crystal, symmetry, system, measured, functional, result
W₂GaC, "P6₃/mmc, no. 194", -, -, DFT (r2SCAN), lowest optical phonon at the zone centre (negative if imaginary) 59.90 cm⁻¹
KCa12Si4O18(SO4)2F, R-3m, -, -, DFT (r2SCAN), quadrupole coupling size (S) 1.64 MHz; highest NQR line (S) 0.821 MHz; field gradient Vzz (F) -0.94 ×10²¹ V/m²; field gradient's asymmetry (F) 0.00
AgCu₂SbSe₄, "I-42m, no. 121", -, -, DFT (r2SCAN), states at the Fermi level 0.049 per eV per atom
K₄Y₃USe₈, "R-3m, no. 166", -, -, r²SCAN+rVV10 shifted to the HSE06 gap, calculated onset above band gap 0.00 eV; onset of direct absorption at 10 per μm 2.32 eV; direct absorption at 589 nm 3.7 per μm; efficiency of an ideal solar cell 0.5 μm thick by direct absorption 32.0 %
Ti₅In₂Si₂, "Cmce, no. 64", -, -, DFT (r2SCAN), unscreened plasma energy of free electrons 2.13 eV; least unscreened plasma energy over polarisations 1.42 eV; lowest plasmon 16.25 eV; sunlight absorbed by an opaque piece 46 %; daylight through a 10 nm film 24 %; width of hyperbolic range 0.00 eV
α-WO₃, "P4/ncc, no. 130", -, WO3 (monoclinic): band gap 2.6 eV (approximate value), r²SCAN+U, calculated band gap 1.8 eV
La₄IrPd₂, "C2/m, no. 12", -, -, DFT (r2SCAN), reflectance (450 nm) 42 %; reflectance (550 nm) 48 %; reflectance (633 nm) 50 %; reflectance (650 nm) 51 %
Sr2BiGaS5, Cmc21, at 300 K, -, r²SCAN+rVV10, median speed (heat carriers along the worst direction) 1.7 km/s; median lifetime (heat carriers along the worst direction) 20 ps
HfZr₅Rh₄Cu₂, "I4mm, no. 107", "biaxial ε∥ = +3%, (110) plane", -, DFT (PBEsol), lowest optical phonon at the zone centre (negative if imaginary) 30.42 cm⁻¹
Ca₃Co₄Ge₄, "I-43m, no. 217", -, -, DFT (r2SCAN), shear modulus 47 GPa; Young's modulus 119 GPa
Sc₆Co₂Sb, "Immm, no. 71", -, -, DFT (r2SCAN), states at Fermi level with spin-orbit coupling 0.62 per eV per atom
C₄H₁₀Se, "P1, no. 1", -, -, HSE06+D3(BJ), electron effective mass 0.98 electron masses